Simulation summary

Task: estimate the HSE06 + spin-orbit coupling result for conduction electrons in In₄Se₃ (space group Pnnm, no. 58).
Answer: thermoelectric power (TEP) at 900 K with doping of 1e+18 per cubic centimetre -351 μV/K, thermoelectric power (TEP) at 900 K with doping of 1e+19 per cubic centimetre -258 μV/K and thermoelectric power (TEP) at 900 K with doping of 1e+20 per cubic centimetre -132 μV/K